Simulation summary

With r2SCAN+rVV10, we obtain for LiLa2Th2Te5 (space group R-3m) a cell volume (hexagonal axes) of 948.6 Å³ and a number of atoms in the cell of 30.

Calculations on Cd2Ni2Ti5 (space group I4/mmm) with r²SCAN yield a cell volume of 291.2 Å³ and a number of atoms in the cell of 18.

With HSE06+D3, we obtain for ferroelectric tin hexathiohypodiphosphate a cell volume of 436.6 Å³ and a number of atoms in the cell of 20.

Calculations on RhZrSbSe5 (space group Pnma) with r2SCAN+rVV10 yield a cell volume of 789.4 Å³, a number of formula units Z of 4 and a volume per atom of 24.67 Å³.

Calculations on schuetteite (Hg3O6S) (space group P3121) with rev-vdW-DF2 yield a cell volume (Z = 3) of 447.4 Å³.

Calculations on Ba3O9Sn2Zr (space group P-3m1) with MACE-MPA-0 (machine-learned potential) yield a cell volume (Z = 1) of 223.5 Å³ and a volume per atom of 14.90 Å³.

Calculations on Hg2MgSTe2 (space group Cm) with r2SCAN-L yield a cell volume (12 atoms) of 377.4 Å³ and a volume per atom of 31.45 Å³.

Calculations on tantalum dioxide fluoride (TaO2F) (space group Imma) with mBEEF yield a cell volume (16 atoms) of 241.5 Å³ and a volume per atom of 15.10 Å³.

Calculations on chromium(III) tantalate (CrTaO4) (space group P2/m) with r2SCAN+U yield a cell volume of 411.1 Å³, a number of atoms in the cell of 36 and a volume per atom of 11.42 Å³.

Calculations on Mo3SSe5 (space group Cm) with rev-vdW-DF2 yield a cell volume (Z = 2) of 361.0 Å³.

With PBEsol+D3, we obtain for AuClI2Na4 (space group P2/m) a cell volume of 213.7 Å³, a number of atoms in the cell of 8 and a volume per atom of 26.71 Å³.

With PET-MAD-S 1.6 (machine-learned potential), we obtain for Ag5PS4ICl (space group Pm) a cell volume of 273.3 Å³, a number of formula units Z of 1 and a volume per atom of 22.78 Å³.

Calculations on Cr2GaN (space group P63/mmc) with r²SCAN yield a cell volume of 93.04 Å³, a number of atoms in the cell of 8 and a volume per atom of 11.63 Å³.

Calculations on HgLaPt4 (space group P63mc) with r²SCAN yield a cell volume (Z = 2) of 228.7 Å³.

With GGA-PBEsol, we obtain for Al3GaIn2P6 (space group P31m) a cell volume (12 atoms) of 262.9 Å³.

With r2SCAN+rVV10, we obtain for S2Te2TiW (space group P-6m2) a cell volume of 133.9 Å³, a number of atoms in the cell of 6 and a volume per atom of 22.31 Å³.

With BEEF-vdW, we obtain for FeGaMn2 (space group P4/mmm) (remark: doubtful) a cell volume (4 atoms) of 50.36 Å³.

With r2SCAN+rVV10, we obtain for Mg2WSe5 (space group P2) a cell volume (Z = 8) of 1636 Å³.

With revTPSS, we obtain for AlAsInP (space group P3m1) a cell volume of 97.07 Å³ and a number of formula units Z of 1.

Calculations on wurtzite MgO (space group P63mc) with PBE+D3(BJ) yield a cell volume of 47.37 Å³ and a number of atoms in the cell of 4.

With r2SCAN+rVV10, we obtain for C40H28MnN2O6 (space group P-1) a cell volume of 738.4 Å³ and a number of atoms in the cell of 77.

With r2SCAN+rVV10, we obtain for barium hypomanganate (Ba3Mn2O8) (space group R-3m) a cell volume (hexagonal axes) of 596.4 Å³, a number of formula units Z of 3 and a volume per atom of 15.29 Å³.

Calculations on La3BC3 (space group Cmcm) with r²SCAN yield a cell volume of 517.2 Å³ and a number of atoms in the cell of 28.

Calculations on CCdCsFO3 (space group P-6m2) with r²SCAN yield a cell volume (Z = 1) of 110.6 Å³.